r2SCAN run on Cu3VO4 (copper(I) orthovanadate) (space group #121) finished: total magnetic moment per formula unit = 0.00 μB
r²SCAN+U run on cobalt fluoride (Co2F5) (space group #5) (remark: the magnetic order is undecided) finished: magnetic moment = 4.00 μB/formula unit
r2SCAN run on Ti-Fe-In-Ga compound Ti3Fe6InGa2 (space group #71) (remark: doubtful; another spin order may be lower) finished: total magnetic moment = 10.97 μB per formula unit
r2SCAN run on Nb3Mn8Ga (space group R3m) finished: magnetic moment = 0.00 μB/formula unit
r2SCAN run on MnAl30GeO48 (space group P1) (remark: the magnetic order is undecided) finished: magnetic moment per formula unit = 5.00 μB
r2SCAN run on Sc-Ag-Ga compound Sc4Ag3Ga (space group #123) finished: total magnetic moment = 0.00 μB per formula unit
r2SCAN run on ZrOF (space group #123) finished: total spin moment per formula unit = 0.00 μB
rev-vdW-DF2 run on As3Se2 (space group #12) finished: magnetic moment per formula unit = 0.00 μB